| compound | space group | theory | result |
|---|---|---|---|
| Na2Ag2SnO4 | C2/m | r2SCAN | conventional cell volume 274.1 Å³; number of formula units Z 2 |
| Hf2MoPd | Fm-3m | PET-OMat-S (machine-learned potential) | volume of the conventional unit cell (16 atoms) 288.8 Å³ |
| Na5Zr2F13 | C2/m | r2SCAN | unit cell volume (40 atoms) 528.8 Å³ |
| Ba2RhPtN | P4/mmm | r2SCAN+rVV10 | unit cell volume 119.2 Å³; number of formula units Z 1 |
| thiodithiazyl dichloride | P21 | r2SCAN+D4 | unit cell volume (14 atoms) 299.5 Å³ |
| Y2ScCu | P4mm | HSE06 | cell volume (Z = 1) 102.5 Å³; volume per atom 25.63 Å³ |
| Bi2CdTcO6 | R3 | vdW-DF3-opt2 | unit cell volume (hexagonal axes, 30 atoms) 418.5 Å³; volume per atom 13.95 Å³ |
| beta-diniobium carbide | P-31m | HSE06 | unit cell volume (Z = 3) 124.3 Å³ |
| HfZrCl8 | P2 | PBE+D3(BJ) | cell volume 274.1 Å³; number of formula units Z 1 |
| AlW3 | Fm-3m | PW91 | volume of the conventional unit cell (Z = 4) 253.5 Å³ |
| Li8TiSnO8 | Amm2 | PBEsol | conventional cell volume (36 atoms) 367.1 Å³ |
| Ti2Zn2Al | Cmmm | r2SCAN | cell volume V 154.3 Å³; number of atoms in the cell 10 |
| TiNbWAl | P4mm | vdW-DF3-opt2 | cell volume (Z = 1) 65.19 Å³; volume per atom 16.30 Å³ |
| Cs2MgSnTe4 | I-42m | r2SCAN+rVV10 | volume of the conventional unit cell 618.9 Å³; number of formula units Z 2 |
| SrMgB2O5 | P1 | r2SCAN | unit-cell volume 191.3 Å³; number of formula units Z 2; volume per atom 10.63 Å³ |
| GaPtAg6 | P4/mmm | PBEsol | cell volume (Z = 1) 129.8 Å³; volume per atom 16.22 Å³ |
| ScZrP2 | R-3m | LAK | cell volume V (hexagonal axes, 12 atoms) 228.1 Å³; volume per atom 19.01 Å³ |
| Ba2ZnAs2 | Ibam | r2SCAN | cell volume V 615.0 Å³; number of atoms in the cell 20; volume per atom 30.75 Å³ |
| VSSe | P63mc | PBE+D3(BJ) | volume of the conventional unit cell (6 atoms) 105.3 Å³; volume per atom 17.55 Å³ |
| Sr2TeBr2 | C2/m | PBEsol+D3 | cell volume 338.1 Å³; number of atoms in the cell 10 |
| CuV2O6 | Pbcn | r2SCAN | unit cell volume 468.4 Å³; number of formula units Z 4 |
| LiCuTa2O6 | R3 | r2SCAN | cell volume (hexagonal axes, 30 atoms) 323.1 Å³; volume per atom 10.77 Å³ |
| Be3H4F2 | P1 | r2SCAN | conventional cell volume 94.68 Å³; number of atoms in the cell 9; volume per atom 10.52 Å³ |
| Cu3AsS4 | Fmm2 | r2SCAN | unit cell volume 579.0 Å³; number of formula units Z 4 |